## K2 O7 S2 in C2/c
hybrid DFT (HSE06) results
computed band gap: 7.50 eV